Task: estimate the r2SCAN+U result for Ba2 Co1 Ir3 O12 in C2/m.
Answer: C44 73.2 GPa and C66 55.7 GPa

Q: What does r2SCAN+rVV10 give for C2H4O2N2 in P21/c?
A: The C46 is 8.4 GPa.

Task: estimate the r²SCAN result for Ag3 Y2 in I4/mmm.
Answer: C11 95.9 GPa, C12 69.3 GPa, C13 63.9 GPa, C33 106 GPa, C44 34.9 GPa and C66 46.9 GPa

Q: What does r2SCAN+U give for Ge2 Mg1 Mn1 O6 in C2/c?
A: The C44 is 75.0 GPa, the C55 is 56.8 GPa, the C66 is 61.2 GPa, the C15 is 22.2 GPa, the C25 is 16.9 GPa and the C35 is 10.1 GPa.

Q: What does r²SCAN give for F5 Sr1 Y1 in C2/c?
A: The C46 is 14.6 GPa.

Task: estimate the r2SCAN+rVV10 result for As2 Ca2 Cd1 in Cmc21.
Answer: C11 121 GPa, C12 36.2 GPa, C13 29.4 GPa, C22 90.3 GPa, C23 33.3 GPa and C33 52.8 GPa

Task: estimate the r²SCAN result for Ag1 Ba4 Pd3 in Pmm2.
Answer: C44 17.7 GPa, C55 13.1 GPa and C66 16.4 GPa

Task: estimate the r²SCAN result for Ag4 Pd1 Sc5 in P4/mmm.
Answer: C11 129 GPa, C12 77.6 GPa, C13 78.0 GPa, C33 126 GPa, C44 43.7 GPa and C66 43.2 GPa

Q: What does r2SCAN+rVV10 give for Pb1 S1 in P21/m?
A: The C44 is 19.5 GPa, the C55 is 4.4 GPa, the C66 is 4.5 GPa, the C15 is -2.1 GPa, the C25 is 0.6 GPa and the C35 is 4.9 GPa.

Q: What does r²SCAN give for Ca1 Mg1 S2 in R-3m?
A: The C11 is 127 GPa, the C12 is 40.9 GPa, the C13 is 39.6 GPa, the C33 is 131 GPa, the C44 is 47.5 GPa and the C14 is 0.3 GPa.

Task: estimate the r2SCAN+rVV10 result for Y4GeBiSe2 in P2/m.
Answer: C46 18.6 GPa

Task: estimate the r2SCAN+rVV10 result for Bi1 Sb3 Se2 Y6 in C2/m.
Answer: C11 160 GPa, C12 22.6 GPa, C13 26.0 GPa, C22 123 GPa, C23 62.4 GPa and C33 120 GPa

Task: estimate the r²SCAN result for Ag1 Ge1 O5 Sb1 in C2/c.
Answer: C46 17.0 GPa

Q: What does r²SCAN give for O12 Sb1 Se4 V1 in P21/c?
A: The C44 is 47.7 GPa, the C55 is 45.9 GPa, the C66 is 43.6 GPa, the C15 is 0.5 GPa, the C25 is -2.1 GPa and the C35 is 1.6 GPa.

Q: What does r2SCAN+rVV10 give for Hf2 Sb3 Te1 in Cm?
A: The C11 is 188 GPa, the C12 is 66.6 GPa, the C13 is 47.2 GPa, the C22 is 113 GPa, the C23 is 49.2 GPa and the C33 is 157 GPa.

Q: What does r²SCAN give for Fe1 Pd1 Ta2 in P4/mmm?
A: The C11 is 330 GPa, the C12 is 124 GPa, the C13 is 165 GPa, the C33 is 303 GPa, the C44 is 91.1 GPa and the C66 is 32.4 GPa.

Q: What does r2SCAN+rVV10 give for F2 O1 Si1 in Pbcm (remark: elastically unstable)?
A: The C44 is 22.9 GPa, the C55 is 11.4 GPa and the C66 is -14.0 GPa.

Task: estimate the r²SCAN result for Al5 Ru6 Ti1 in Cmmm.
Answer: C44 127 GPa, C55 122 GPa and C66 98.3 GPa

Q: What does r²SCAN give for Ir1 Ru3 in P63/mmc?
A: The C11 is 630 GPa, the C12 is 208 GPa, the C13 is 196 GPa, the C33 is 712 GPa and the C44 is 176 GPa.

Q: What does r²SCAN give for N3 Sc1 W1 in P21/m?
A: The C11 is 203 GPa, the C12 is 91.0 GPa, the C13 is 88.5 GPa, the C22 is 264 GPa, the C23 is 125 GPa and the C33 is 221 GPa.

Q: What does r²SCAN give for Ba1 C2 Mn2 in I4/mmm?
A: The C11 is 220 GPa, the C12 is 13.3 GPa, the C13 is 44.4 GPa, the C33 is 149 GPa, the C44 is 23.6 GPa and the C66 is 82.2 GPa.

Task: estimate the r²SCAN result for SrPtAl in Pbcm.
Answer: C11 84.1 GPa, C12 61.4 GPa, C13 34.6 GPa, C22 118 GPa, C23 72.0 GPa and C33 109 GPa

Task: estimate the r²SCAN result for B4 Dy1 Os1 in Pbam.
Answer: C44 175 GPa, C55 188 GPa and C66 231 GPa

Task: estimate the r²SCAN result for Rh2 Ti1 Zn1 in Fm-3m.
Answer: C11 323 GPa, C12 159 GPa and C44 107 GPa

Q: What does r2SCAN+rVV10 give for Bi1 Ga2 Sr1 in P21/m?
A: The C44 is 17.3 GPa, the C55 is 14.2 GPa, the C66 is 25.1 GPa, the C15 is 3.3 GPa, the C25 is 7.4 GPa and the C35 is 10.1 GPa.

Task: estimate the r²SCAN result for Ru6 Si5 Zn1 in Immm.
Answer: C11 426 GPa, C12 159 GPa, C13 232 GPa, C22 484 GPa, C23 159 GPa and C33 423 GPa

Q: What does r²SCAN give for Ca1 Ge2 Rh1 Y1 in C2/m?
A: The C44 is 55.7 GPa, the C55 is 51.7 GPa, the C66 is 60.1 GPa, the C15 is -6.6 GPa, the C25 is 1.2 GPa and the C35 is 3.7 GPa.

Q: What does r²SCAN give for As2 Bi1 Hf4 Sb1 in P-6m2?
A: The C11 is 167 GPa, the C12 is 81.9 GPa, the C13 is 93.2 GPa, the C33 is 188 GPa and the C44 is 107 GPa.

Task: estimate the r²SCAN result for Ag8 Al2 Sn1 in C2/m.
Answer: C46 1.3 GPa

Task: estimate the r²SCAN result for Ba1 Cr2 O8 Pd1 in P-3.
Answer: C11 51.7 GPa, C12 1.3 GPa, C13 25.4 GPa, C33 72.1 GPa, C44 36.6 GPa and C14 6.2 GPa

Q: What does r²SCAN give for C2 P1 S3 Sc6 in C2/m?
A: The C11 is 242 GPa, the C12 is 60.4 GPa, the C13 is 61.2 GPa, the C22 is 242 GPa, the C23 is 60.4 GPa and the C33 is 225 GPa.

Q: What does r²SCAN give for C5 Ni2 Y4 in Pmm2?
A: The C44 is 95.0 GPa, the C55 is 82.6 GPa and the C66 is 89.0 GPa.